Simulation summary

Zr2AuCu (space group I4/mmm) by DFT-PBEsol -> unit cell volume 142.0 Å³, number of atoms in the cell 8, volume per atom 17.75 Å³
monoclinic LaAgSnSe<sub>3</sub> (space group No. 11) by r2SCAN+rVV10 -> unit cell volume 321.1 Å³, number of formula units Z 2
GaAlNAs (space group P3m1) by MACE-MPA-0 (machine-learned potential) -> cell volume (4 atoms) 66.60 Å³, volume per atom 16.65 Å³
PbSb2O6-type strontium metaantimonate (space group No. 162) by LAK -> cell volume V 132.0 Å³, number of formula units Z 1
orthorhombic Ni<sub>3</sub>AgCuGa<sub>3</sub> (space group No. 25) by PET-MAD-S 1.6 (machine-learned potential) -> conventional cell volume 103.7 Å³, number of formula units Z 1, volume per atom 12.97 Å³
rhombohedral EuPdPt<sub>2</sub> (space group No. 166) by DFT-r2SCAN -> unit cell volume (hexagonal axes, 36 atoms) 678.2 Å³
tetragonal tungsten triselenide (WSe<sub>3</sub>) (space group No. 129) by DFT-PBE -> unit-cell volume (Z = 2) 304.6 Å³
cubic Ce<sub>3</sub>Sn (space group No. 221) by DFT (LDA) -> cell volume (4 atoms) 99.24 Å³, volume per atom 24.81 Å³
tetragonal Sr<sub>2</sub>ZrTiO<sub>6</sub> (space group No. 99) by rigid-ion Morse (force field) (remark: doubtful) -> unit cell volume 133.2 Å³, number of formula units Z 1
rhombohedral Sc<sub>3</sub>AlN<sub>4</sub> (space group No. 166) by PET-MAD-S 1.6+D3(BJ) (machine-learned potential) -> unit cell volume (hexagonal axes) 248.9 Å³, number of formula units Z 3
LaB6 (space group Pm-3m) by PET-MAD-S 1.6 (machine-learned potential) -> cell volume 72.63 Å³, number of formula units Z 1
Zr3Ti2S10 (space group C2/m) by r2SCAN+D3(BJ) -> conventional cell volume (30 atoms) 640.4 Å³, volume per atom 21.35 Å³
α′-CoFe by r2SCAN+rVV10 -> conventional cell volume (Z = 1) 22.66 Å³
cubic Zr<sub>3</sub>TiO<sub>8</sub> (space group No. 215) by MACE-MPA-0 (machine-learned potential) -> unit cell volume 136.1 Å³, number of formula units Z 1, volume per atom 11.34 Å³
cubic RbVCl<sub>6</sub> (space group No. 216) by MACE-MPA-0 (machine-learned potential) -> cell volume V (Z = 4) 1032 Å³
Hf2TiPd2Ni2As4 (space group Pm) by PET-OMat-S (machine-learned potential) -> unit cell volume 183.9 Å³, number of formula units Z 1, volume per atom 16.72 Å³